Calculated properties

- Ca2YAl9 in #166: r²SCAN lightness in the CIE L*a*b* color space 85, a* (CIELAB colour) 1, CIELAB yellow-blue coordinate b* 1, C* 2
- HfPd6Ga in #123: r²SCAN interband contribution to ε_2 at 3 eV 18, interband contribution to ε_2 at 5 eV 7.1
- silver orthoborate (Ag3BO3) in #167, Ni-on-Ag substitution, Δμ from equilibrium with the host's decomposition products: r2SCAN with HSE06 band edges midgap formation energy 2.28 eV
- In2PBi in #156: PBEsol lowest zone-centre optic mode frequency (negative when imaginary) 15.52 cm⁻¹
- ZrV2Nb3 in #44: r2SCAN+D3(BJ) theoretical energy gap 0.00 eV
- KSbO2 in #15, temp. 300 K: r²SCAN median group velocity v_g of the heat carriers in the direction of maximum thermal conductivity 2.2 km/s, median relaxation time τ of the heat carriers in the direction of maximum thermal conductivity 6.4 ps
- CsBe2AcF8 in #148: r²SCAN density of states effective mass for electrons 0.54 mₑ, conduction-band effective DOS at 300 K 1e+19 per cm³, energy of the next conduction band above the lowest one 1.15 eV, hole effective mass 8.2 mₑ, m_h* (DOS) 11 mₑ, VB effective density of states at 300 K 8.7e+20 per cm³
- Fe2Ni8Rh in #12: r²SCAN Fe 3d electron count per atom (filled states) 6.6, centroid of the occupied Fe 3d PDOS (E_F = 0) -3.51 eV, Ni 3d electron count per atom (filled states) 8.8, centroid of the occupied Ni 3d PDOS (E_F = 0) -2.27 eV, Rh 4d electron count per atom (filled states) 8.4, centroid of the occupied Rh 4d PDOS (E_F = 0) -3.14 eV
- lead metavanadate (PbV2O6) in #12: PET-OMat-S (machine-learned potential) (remark: without LO-TO splitting) highest-frequency Γ mode without LO–TO splitting 926 cm⁻¹
- BaCoTeO6 in #5: r2SCAN+U ΔE to next VB (same spin) 0.08 eV
- La3Au2In3 in #189: r²SCAN 5d-projected local density of states at the Fermi level per eV per lanthanum atom 0.76, 4f-projected local density of states at the Fermi level per eV per lanthanum atom 0.11, 5d-projected local density of states at the Fermi level per eV per gold atom 0.056, 5s-projected local density of states at the Fermi level per eV per indium atom 0.052, 5p-projected local density of states at the Fermi level per eV per indium atom 0.48
- Pt2Ag2Au3 in #12: r²SCAN lightness in the CIE L*a*b* color space 82, a* (CIELAB colour) 2, CIELAB yellow-blue coordinate b* 5, C* 5
- La3Au4Ga4 in #71: r²SCAN Ga 4s electron count per atom (filled states) 1.3, centroid of the occupied Ga 4s PDOS (E_F = 0) -6.36 eV, Ga 4p electron count per atom (filled states) 2.3, centroid of the occupied Ga 4p PDOS (E_F = 0) -2.67 eV
- Mn5Co2 in #166: r²SCAN electric field gradient V_zz at Co 0.45 ×10²¹ V/m², EFG asymmetry (Co) 0.03, magnitude of C_Q(Co) 4.58 MHz, max. NQR freq. (Co) 0.980 MHz
- C16H10F10KNO in P-1: r2SCAN+rVV10 N 2p electron count per atom (filled states) 3.7, centre of gravity of the occupied N 2p states with respect to the top of the valence band -3.61 eV, H 1s electron count per atom (filled states) 0.7, centre of gravity of the occupied H 1s states with respect to the top of the valence band -5.89 eV, F 2p electron count per atom (filled states) 5.0, centre of gravity of the occupied F 2p states with respect to the top of the valence band -7.25 eV
- BaMnFe4O8 in P31c: r2SCAN+U net magnetic moment μ 0.00 μB/atom